Compound & Method & Result \\
\hline
film of WN (0001) on Ge$_{2}$Sb$_{2}$Te$_{5}$ (0001) & r²SCAN+rVV10 & shortest distance across 2.60 Å; interface dipole 0.626 eV \\
film of Ti$_{3}$AlC (100) on cubic CdSe (110) & r²SCAN+rVV10 & shortest distance across 2.35 Å; interface dipole 0.08 eV \\
film of NiSi$_{2}$ (110) on BiAlO$_{3}$ (11-20) & r²SCAN+rVV10 & shortest distance across 1.68 Å \\
film of PdCu$_{3}$ (111) on CaCd$_{2}$Sb$_{2}$ (0001) & r²SCAN+rVV10 & shortest distance across 2.60 Å; interface dipole 0.96 eV \\